DFT results

We ran r²SCAN on germanium (P4<sub>3</sub>2<sub>1</sub>2) and found that its bulk elastic modulus is 63 GPa. Measurements on it find a bulk modulus of 76 GPa (Ge-III, st12, pressure derivative fixed at 5, compression).
We ran GGA-PBEsol on Cd4S3Te (P3m1) and found that its bulk elastic modulus is 54 GPa.